DFT results

Compound & Symmetry & Functional & Result & experimental value \\
\hline
trigonal CrUMoO6 & P-31c & r2SCAN+U & hull distance 133 meV per atom; mass density 7.42 g/cm^3 & - \\
orthorhombic Rb4KAt5 & Immm & r2SCAN+rVV10 & hull distance 2 meV per atom; mass density 4.66 g/cm^3; formation energy E_f calculated with spin–orbit coupling (SOC) -1.394 eV atom⁻¹ & - \\
Sr17Ta10S42 & P1 & r2SCAN+rVV10 & hull distance 0.0 meV per atom; atomization energy per atom 5.37 eV atom⁻¹; mass density 4.35 g/cm^3; formation energy E_f calculated with spin–orbit coupling (SOC) -1.808 eV atom⁻¹ & - \\
trigonal Sr3Nb2VO9 & P-3m1 & r2SCAN+U & hull distance 0.0 meV per atom; mass density 5.55 g/cm^3 & - \\
tetragonal BaSrMnO4 & I4mm & r2SCAN+U & hull distance 42 meV per atom; mass density 5.92 g/cm^3 & - \\
cubic Cs2KRuCl6 & Fm-3m & r2SCAN+rVV10 & hull distance 11 meV per atom; atomization energy per atom 3.48 eV atom⁻¹; mass density 3.48 g/cm^3 & - \\
tetragonal strontium copper borate (SrCu2(BO3)2) & I4/mcm & r2SCAN+U & hull distance 25 meV per atom; mass density 4.08 g/cm^3 & SrCu2(BO3)2 (tetragonal, I-42m): density = 4.1 g/cm³ \\
monoclinic Tl2BeBr4 & P21/m & r2SCAN+rVV10 & hull distance 9 meV per atom; atomization energy per atom 3.14 eV atom⁻¹; mass density 5.81 g/cm^3; formation energy E_f calculated with spin–orbit coupling (SOC) -1.008 eV atom⁻¹ & - \\
rhombohedral Li4PmDy3Se8 & R-3m & r²SCAN & hull distance 2 meV per atom; mass density 5.71 g/cm^3 & - \\
triclinic KCu4(PO4)3 & P-1 & r2SCAN+U & hull distance 0.0 meV per atom; mass density 4.05 g/cm^3 & - \\
C10H24AlNO & P-1 & r2SCAN+rVV10 & hull distance 199 meV per atom; atomization energy per atom 4.11 eV atom⁻¹; mass density 1.14 g/cm^3 & - \\
monoclinic Fr6I5Cl & C2/m & r2SCAN+rVV10 & hull distance 64 meV per atom; mass density 4.89 g/cm^3; formation energy E_f calculated with spin–orbit coupling (SOC) -1.759 eV atom⁻¹ & - \\
trigonal LaAl3Br12 & P3121 & r2SCAN+rVV10 & hull distance 14 meV per atom; atomization energy per atom 3.57 eV atom⁻¹; mass density 3.46 g/cm^3 & - \\
trigonal Tl3Sc(PO4)2 & P-3m1 & r²SCAN & hull distance 25 meV per atom; atomization energy per atom 5.13 eV atom⁻¹; mass density 6.60 g/cm^3; formation energy E_f calculated with spin–orbit coupling (SOC) -2.251 eV atom⁻¹ & - \\
monoclinic CuZnP2O7 & C2 & r²SCAN & hull distance 15 meV per atom; atomization energy per atom 4.90 eV atom⁻¹; mass density 4.22 g/cm^3 & - \\
hexagonal Cs3NbF8 & P63mc & r²SCAN & hull distance 0.0 meV per atom; atomization energy per atom 4.60 eV atom⁻¹; mass density 4.44 g/cm^3 & - \\
triclinic C12H8O3S & P-1 & r2SCAN+rVV10 & hull distance 269 meV per atom; atomization energy per atom 5.28 eV atom⁻¹; mass density 1.63 g/cm^3 & - \\
MgMn3Te4 & P-4m2 & r2SCAN+rVV10 & hull distance 25 meV per atom; atomization energy per atom 3.44 eV atom⁻¹; mass density 4.61 g/cm^3; formation energy E_f calculated with spin–orbit coupling (SOC) -0.649 eV atom⁻¹ & - \\
orthorhombic Sr2MgBi2 & Cmc21 & r2SCAN+rVV10 & hull distance 0.0 meV per atom; atomization energy per atom 3.13 eV atom⁻¹; mass density 5.82 g/cm^3; formation energy E_f calculated with spin–orbit coupling (SOC) -0.945 eV atom⁻¹ & - \\
Ra2BiAt & R-3m & r2SCAN+rVV10 & hull distance 0.0 meV per atom; mass density 6.99 g/cm^3; formation energy E_f calculated with spin–orbit coupling (SOC) -1.328 eV atom⁻¹ & - \\
trigonal Rb3Mg2SnF9 & P-3m1 & r²SCAN & hull distance 59 meV per atom; atomization energy per atom 4.33 eV atom⁻¹; mass density 4.27 g/cm^3; formation energy E_f calculated with spin–orbit coupling (SOC) -3.201 eV atom⁻¹ & - \\
monoclinic LiLaIn2Br6 & P21/c & r2SCAN+rVV10 & hull distance 55 meV per atom; atomization energy per atom 3.51 eV atom⁻¹; mass density 4.47 g/cm^3 & - \\
orthorhombic CdBeSe2 & Pna21 & r²SCAN & hull distance 26 meV per atom; atomization energy per atom 3.31 eV atom⁻¹; mass density 5.22 g/cm^3 & - \\
AgCuCrF6 & C2/c & r2SCAN+U & hull distance 32 meV per atom; mass density 4.57 g/cm^3 & - \\